First-principles data

rock salt LaN by HSE -> polycrystalline Poisson's ratio ν (Hill average) 0.261, longitudinal acoustic velocity (polycrystalline average) 5.884 km/s, transverse wave speed c<sub>T</sub> in a polycrystalline solid 3.346 km/s, θ<sub>D</sub>^el 418.9 K; vs measured: Debye temperature 300 K (calorimetric)
B6 La1 (space group Pm-3m) by r²SCAN -> polycrystalline Poisson's ratio ν (Hill average) 0.194, longitudinal acoustic velocity (polycrystalline average) 8.789 km/s, transverse wave speed c<sub>T</sub> in a polycrystalline solid 5.417 km/s, θ<sub>D</sub>^el 819.6 K; vs measured: Poisson's ratio 0.2, Debye temperature 491 K (single crystal, overall value for both sublattices, single-crystal X-ray diffraction)